MgS in F-43m, (100) surface, ending in half a plane of Mg over S / r²SCAN / specific surface energy 1.11 J/m^2
AgInSi2O6 in C2/c, (22-1) surface / r²SCAN / specific surface energy 1.04 J/m^2
rhombohedral Cu4Ag3(11-20) surface in R-3m, 6.8 Å film / GGA-PBEsol / specific surface energy 1.32 J/m^2
TiCu3 in P4/nmm, (103) surface / r²SCAN / specific surface energy 1.92 J/m^2
tetragonal Bi4Y5Te(100) surface in I4/m, 9.8 Å film / HSE (remark: doubtful: it includes the strain energy of another functional's geometry) / specific surface energy 0.70 J/m^2
MoRu4Co in P-6m2, (11-20) surface, 8.1 Å film / PET-OMat-S (machine-learned potential) / specific surface energy 2.79 J/m^2
orthorhombic CuBiTe2(015) surface in Pnma / r²SCAN / specific surface energy 0.25 J/m^2
Ca2V2O7 in P-1, (001) surface / r²SCAN+rVV10 / specific surface energy 0.70 J/m^2